Computed values

[r2SCAN+rVV10] tetragonal AuBi4Pd in I4/mcm: distance to the convex hull = 82 meV per atom, energy of cohesion = 3.11 eV atom⁻¹, electronic density of states at the Fermi level N(E_F) = 0.44 per eV per atom, γ_bare = 6.24 mJ/(mol K²), ρ_calc = 12.4 g cm⁻³, formation energy with SOC = 0.009 eV atom⁻¹
[r2SCAN] cubic Au6Ba2SiZn in Fm-3m: distance to the convex hull = 106 meV per atom, energy of cohesion = 3.58 eV atom⁻¹, electronic density of states at the Fermi level N(E_F) = 0.26 per eV per atom, γ_bare = 6.2 mJ/(mol K²), ρ_calc = 10.53 g cm⁻³, formation energy with SOC = -0.486 eV atom⁻¹
[r2SCAN] Zr6CuAu in Pm-3: distance to the convex hull = 63 meV per atom, energy of cohesion = 5.36 eV atom⁻¹, electronic density of states at the Fermi level N(E_F) = 1.18 per eV per atom, γ_bare = 22.32 mJ/(mol K²), ρ_calc = 8.17 g cm⁻³, formation energy with SOC = -0.189 eV atom⁻¹
[r2SCAN] tetragonal Ge2Mn in I4/mcm: distance to the convex hull = 172 meV per atom, energy of cohesion = 3.59 eV atom⁻¹, electronic density of states at the Fermi level N(E_F) = 0.46 per eV per atom, γ_bare = 3.21 mJ/(mol K²), ρ_calc = 7.29 g cm⁻³